Simulation summary

Task: estimate the r2SCAN result for a random alloy of Ta2B0.25Co0.75 (I4/mcm).
Answer: E_form -0.24 eV/atom